When γ-GaSe in R3m (at 600 K) is calculated with r²SCAN+rVV10, the median v_g of heat-carrying phonons along the direction of lowest κ is 1.3 km/s and the τ_median of heat carriers along the axis of smallest κ is 41 ps.

When a neutral O vacancy in K2Mn2C12O12·2H2O in P21/c (site 4e at 0.39 0.17 0.56, O-rich) is calculated with r²SCAN+rVV10, the formation energy before geometry optimization is 6.50 eV and the change in total magnetization is 0.0 Bohr magnetons.

We ran TASK on SnTa2TeO10 in P1, triclinic and found that its calculated VBM–CBM gap is 3.4 eV.

We ran DFT (r2SCAN) on FePd2Pt6 in P4_2/mnm, tetragonal and found that its average net Bader charge per Fe atom is 1.03 e, its average net Bader charge per Pd atom is 0.05 e and its average net Bader charge per Pt atom is -0.19 e.

When Ca2ZrSnO6 in R3, rhombohedral is calculated with r²SCAN shifted to the HSE06 gap, the n_o(589 nm) is 1.96 and the c-axis refractive index at 589 nm is 1.93.

We ran DFT (r2SCAN) on Nb3Au in Cmmm, orthorhombic and found that its small-sphere absorption in water over the 400–700 nm range is 13 μm²/μm³ and its small-sphere absorption in water over the 700–1350 nm range is 3.2 μm²/μm³.

We ran r²SCAN with HSE06 band edges on the point defect Al_Zn in Zn4V2O9 in P2_1, monoclinic (2a site at (0.28, 0.7, 0.39)) (remark: further charges may be stable) and found that its donor level (+1/0) above E_v is 2.96 eV and its donor level (+1/0) below E_c is 1.03 eV.

We ran DFT (r2SCAN) on Na5SnP3 in P2_1/c, monoclinic (absolute temperature 300 K) and found that its cubic-to-harmonic force ratio in percent at classical thermal displacements is 24, its percent of heat-carrying phonon scattering due to four-phonon processes is 19 and its percentage contribution of tunneling to thermal conductivity is 41.

When YFeGa3 in Pm-3m, cubic is calculated with DFT (r2SCAN), the atomic volume is 17 A^3/atom.

We ran r²SCAN with HSE06 band edges on the ZrO2/Pt3La interface (remark: a learned potential made the glass; doubtful) and found that its φ_Bp is 3.68 eV.

We ran DFT (r2SCAN) on Ti5Ru6In in Immm and found that its reflectance (λ = 450 nm) is 60 %, its reflectance (λ = 550 nm) is 59 %, its reflectance (λ = 633 nm) is 58 % and its reflectance (λ = 650 nm) is 57 %.

When Ba2In7Sn in P-4m2, tetragonal (under 0.5 GPa) is calculated with DFT (r2SCAN), the atomic volume is 30 A^3/atom.

When CB electrons in KSb4F13 in I4/m, tetragonal is calculated with r²SCAN with spin–orbit coupling, the Seebeck coefficient (1e+18 cm⁻³ doping, 600 K) is -708 uV/K, the Seebeck coefficient (1e+19 cm⁻³ doping, 600 K) is -510 uV/K, the Seebeck coefficient (1e+20 cm⁻³ doping, 600 K) is -312 uV/K and the Seebeck coefficient (1e+21 cm⁻³ doping, 600 K) is -122 uV/K.

When the point defect V_Cu in ordered Cu2Cd0.5Zn0.5SnS4 in P-42m, tetragonal is calculated with r²SCAN with HSE06 band edges, the acceptor level (0/−1) above E_v is 0.06 eV and the acceptor level (0/−1) below E_c is 1.07 eV.

When Ba3InRhO6 in R-3c, rhombohedral is calculated with DFT (r2SCAN), the ω_LO,max is 564 cm-1.

When free holes in Cs2TeO3 in P321, trigonal is calculated with HSE06 with spin–orbit coupling, the Seebeck coefficient (1e+18 cm⁻³ doping, 900 K) is 798 uV/K, the Seebeck coefficient (1e+19 cm⁻³ doping, 900 K) is 599 uV/K, the Seebeck coefficient (1e+20 cm⁻³ doping, 900 K) is 401 uV/K and the Seebeck coefficient (1e+21 cm⁻³ doping, 900 K) is 200 uV/K.

When Cd4TeSe2S in I-42m is calculated with r²SCAN+rVV10, the dν/dP of the highest-wavenumber mode is 9.3 cm-1/GPa, the mode Grüneisen parameter γ of the highest optical phonon is 1.83, the minimum Grüneisen coefficient of vibrational modes with wavenumbers of at least 50 cm-1 is -1.4 and the bulk modulus B is 53 GPa.

When BaGeOF4 in Pbcm, orthorhombic is calculated with DFT (r2SCAN), the convex hull distance ΔE_hull is 0.0 meV per atom, the cohesive energy per atom is 4.98 eV/atom and the density is 5.31 g/cc.

We ran DFT (r2SCAN) on AlTaO4 in I4_1md, tetragonal (absolute temperature 600 K) and found that its wavenumber below which vibrational modes carry 50% of the heat current is 77 cm-1 and its wavenumber below which vibrational modes carry 90% of the heat current is 269 cm-1.

We ran r²SCAN+U on CsHg2Np3Cl12 in C2/m, monoclinic and found that its Drude plasma frequency is 0.36 eV, its Fermi velocity v_F (rms) is 1.57 ×10⁵ m/s, its resistivity–mean free path product (ρλ) is 840 ×10⁻¹⁶ Ω m², its plasma frequency along the direction where it is lowest is 0.03 eV, its maximum plasma energy ħω_p is 0.58 eV and its ρλ product along the best axis is 396 ×10⁻¹⁶ Ω m².

We ran DFT (r2SCAN) on Ca3Co2Te2O12 in P1, triclinic and found that its Néel temperature is 125 K, its magnetic transition temperature (MFA) is 174 K, its Curie–Weiss θ is -187 K, its energy width of the spin-wave spectrum is 27 meV, its largest spin-wave velocity is 14 km/s and its lowest magnon velocity is 8.5 km/s.

We ran DFT (r2SCAN) on SrSc2Si3O10 in P2_1/m, monoclinic and found that its formation energy per atom is -3.4 eV/atom.

We ran DFT (r2SCAN) on Cs2AuBi in Cmcm, orthorhombic (ε_biax = +1.5% in the (001) plane) and found that its strain-induced change in total energy is 1.422 meV per atom and its direction-averaged in-plane stress σ_ip (positive for tension) is 0.358 GPa.

We ran r²SCAN shifted to the HSE06 gap on NiPd3S4 in P4_2/m, tetragonal and found that its static index of refraction (electronic only) is 3.79, its clamped-ion dielectric permittivity ε(∞) is 14.4, its index of refraction n for 589 nm light is 4.68, its long-wavelength birefringence is 0.104, its birefringence at a wavelength of 589 nm is 0.760 and its direct optical absorption onset E_onset at 1 μm⁻¹ is 1.41 eV.

When the (11-20) surface plane of Mn2AuC in R-3m, rhombohedral (8.6 Å thick layer) is calculated with DFT (r2SCAN) (remark: doubtful), the surface energy γ is 1.8 J m⁻².

When In(SeO3)F in P-1 is calculated with DFT (r2SCAN), the mass-specific isochoric heat capacity at 298 K is 0.449 J/g·K.

We ran DFT (r2SCAN) on AlBAs2 in P-4m2 (-1% biaxial strain in the (100) plane) and found that its lowest zone-centre optic mode frequency (negative when imaginary) is 82.10 cm-1, its κ_l,avg (300 K) is 52.20 W m⁻¹ K⁻¹, its phonon thermal conductivity κ_ph in the plane normal to c at room temperature is 60.97 W m⁻¹ K⁻¹, its lattice thermal conductivity parallel to c (300 K) is 34.65 W m⁻¹ K⁻¹ and its isotopically pure lattice thermal conductivity κ_pure at room temperature, averaged over x, y and z is 53.33 W m⁻¹ K⁻¹.

When C5H12ClNO in P2_1/c, monoclinic is calculated with r²SCAN+rVV10, the hole eff. mass (19° from ab-plane normal) is 3.9 m0, the hole effective mass at 19° from the a axis is 7.5 m0 and the b-axis hole mass m_h,b is 32 m0.

When CsCo2InCl8 in R-3, rhombohedral is calculated with r²SCAN+U+rVV10, the 5p orbital population per Cs atom (occupied states) is 6.0, the barycentre of the filled part of the Cs 5p band referenced to the valence band edge E_v is -6.14 eV, the 3d orbital population per Co atom (occupied states) is 7.2, the barycentre of the filled part of the Co 3d band referenced to the valence band edge E_v is -3.04 eV, the 5s orbital population per In atom (occupied states) is 0.8 and the barycentre of the filled part of the In 5s band referenced to the valence band edge E_v is -7.14 eV.

We ran DFT (r2SCAN) on BaMgZn2F8 in P-1 and found that its ω_LO,max is 554 cm-1.

We ran r²SCAN+rVV10 on WMo2Se6 in P3m1 and found that its convex hull distance ΔE_hull is 9 meV per atom, its cohesive energy per atom is 4.77 eV/atom, its density is 7.37 g/cc and its formation energy with SOC is -0.689 eV/atom.

When CB electrons in BaCO3 in R3m, rhombohedral is calculated with r²SCAN with spin–orbit coupling, the Seebeck coefficient (1e+18 cm⁻³ doping, 300 K) is -553 uV/K, the Seebeck coefficient (1e+19 cm⁻³ doping, 300 K) is -356 uV/K, the Seebeck coefficient (1e+20 cm⁻³ doping, 300 K) is -170 uV/K and the Seebeck coefficient (1e+21 cm⁻³ doping, 300 K) is -46 uV/K.